Within DFT-r2SCAN, tantalum monoxide (P-62m) is found to have a unit-cell volume of 69.84 Å³ and a number of atoms in the cell of 6.

Within DFT-PBEsol, delafossite silver gallium oxide (R-3m) is found to have a unit-cell volume (hexagonal axes) of 143.2 Å³, a number of atoms in the cell of 12 and a volume per atom of 11.93 Å³.

ScRhCoSi2 (C2) was studied in PET-OMat-S (machine-learned potential), where its unit-cell volume (Z = 6) equals 441.0 Å³ and its volume per atom equals 14.70 Å³.

BiSc3SeTe5 (Cm) was studied in r2SCAN+rVV10, where its unit-cell volume equals 605.2 Å³, its number of formula units Z equals 2 and its volume per atom equals 30.26 Å³.

Zn2CaSr3 (P4mm) was studied in DFT-r2SCAN, where its unit-cell volume equals 212.6 Å³, its number of formula units Z equals 1 and its volume per atom equals 35.43 Å³.

GaCoMnW (I4/mmm) was studied in DFT-HSE06, where its unit-cell volume equals 197.9 Å³, its number of atoms in the cell equals 16 and its volume per atom equals 12.37 Å³.

Pt3Ba8As (P-3m1) was studied in DFT-PBEsol, where its unit-cell volume equals 539.8 Å³ and its number of formula units Z equals 1.

ZnIr3 (P-6m2) was studied in DFT-r2SCAN, where its unit-cell volume equals 56.15 Å³ and its number of formula units Z equals 1.

Within PBE+D3, Bi4Pb7Se13 (C2/m) is found to have a unit-cell volume of 1386 Å³ and a number of atoms in the cell of 48.

Ni2CsF5 (Imma) was studied in PBE+U, where its unit-cell volume (32 atoms) equals 530.6 Å³.

Within r2SCAN+rVV10, BiMn4Se8 (R-3m) is found to have a unit-cell volume (hexagonal axes) of 941.8 Å³ and a number of formula units Z of 3.

MgSc4Si2 (P-1) was studied in DFT-r2SCAN, where its unit-cell volume equals 865.6 Å³ and its number of atoms in the cell equals 42.

Within DFT-r2SCAN, Zn4Zr5Hf (P4mm) is found to have a unit-cell volume (10 atoms) of 194.5 Å³ and a volume per atom of 19.45 Å³.

FeAg (R-3m) was studied in EAM (force field), where its unit-cell volume (hexagonal axes, Z = 3) equals 89.53 Å³.

Within DFT-PBEsol, tantalum metal (Im-3m) is found to have a unit-cell volume (2 atoms) of 35.36 Å³.

Within MACE-MPA-0 (machine-learned potential), Ti3TaO8 (R-3) is found to have a unit-cell volume (hexagonal axes, Z = 3) of 362.4 Å³.

Ge2As2O5 (P-3m1) was studied in rev-vdW-DF2, where its unit-cell volume equals 118.7 Å³, its number of formula units Z equals 1 and its volume per atom equals 13.19 Å³.

Within DFT-r2SCAN, CoFeMn2Y2Ge4 (C222) is found to have a unit-cell volume of 342.3 Å³ and a number of atoms in the cell of 20.

dicesium trisulfide (Cmc21) was studied in DFT (LDA), where its unit-cell volume equals 610.7 Å³, its number of formula units Z equals 4 and its volume per atom equals 30.54 Å³.

CuSn2 (I4/mcm) was studied in DFT-r2SCAN, where its unit-cell volume equals 249.4 Å³ and its number of formula units Z equals 4.

TiPb4O6 (Cc) was studied in DFT-r2SCAN, where its unit-cell volume (44 atoms) equals 836.9 Å³ and its volume per atom equals 19.02 Å³.

Within r2SCAN+rVV10, MgSn(BO3)2 (R-3) is found to have a unit-cell volume (hexagonal axes, 30 atoms) of 284.4 Å³ and a volume per atom of 9.480 Å³.

Co3BiC9O9 (P63mc) was studied in r2SCAN+rVV10, where its unit-cell volume (Z = 2) equals 700.0 Å³.

cesium lead tribromide (Cmcm) was studied in DFT-r2SCAN, where its unit-cell volume equals 777.2 Å³, its number of atoms in the cell equals 20 and its volume per atom equals 38.86 Å³.